DFT results

κ-Hf$_{9}$Mo$_{4}$Ni by DFT-r2SCAN -> electronic density of states N(E$_{F}$) with SO coupling 0.83 per eV per atom
monoclinic Pd$_{2}$CuAu$_{4}$ in C2/m, #12 by DFT-r2SCAN -> electronic density of states N(E$_{F}$) with SO coupling 0.28 per eV per atom
Y2RhPt9 in P4/mmm by DFT-r2SCAN -> electronic density of states N(E$_{F}$) with SO coupling 0.85 per eV per atom, cohesive energy with SOC 5.62 eV atom⁻¹
tetragonal Ti$_{12}$PtIn$_{3}$ in P4/mmm, #123 by DFT-r2SCAN -> electronic density of states N(E$_{F}$) with SO coupling 0.51 per eV per atom
Pr3Ag4Sn4 in Immm by DFT-r2SCAN -> electronic density of states N(E$_{F}$) with SO coupling 0.20 per eV per atom
monoclinic Sc$_{6}$PtZn$_{3}$ in P2$_{1}$/m, #11 by DFT-r2SCAN -> electronic density of states N(E$_{F}$) with SO coupling 0.66 per eV per atom, cohesive energy with SOC 3.85 eV atom⁻¹
monoclinic AgIn$_{6}$Bi$_{2}$ in P2$_{1}$/c, #14 by r2SCAN+rVV10 -> electronic density of states N(E$_{F}$) with SO coupling 0.46 per eV per atom
hexagonal ScPt$_{2}$Ge in P6$_{3}$/mmc, #194 by DFT-r2SCAN -> electronic density of states N(E$_{F}$) with SO coupling 0.33 per eV per atom
La3Au2In4 in C2/m by DFT-r2SCAN -> electronic density of states N(E$_{F}$) with SO coupling 0.58 per eV per atom
cubic Sc$_{2}$RuIr in Fm$\bar{3}$m, #225 by DFT-r2SCAN -> electronic density of states N(E$_{F}$) with SO coupling 0.49 per eV per atom, cohesive energy with SOC 6.01 eV atom⁻¹
Cr2PdAu6 in C2/m by DFT-r2SCAN -> electronic density of states N(E$_{F}$) with SO coupling 0.32 per eV per atom
Y2Ag3Au2 in Cmmm by DFT-r2SCAN -> electronic density of states N(E$_{F}$) with SO coupling 0.39 per eV per atom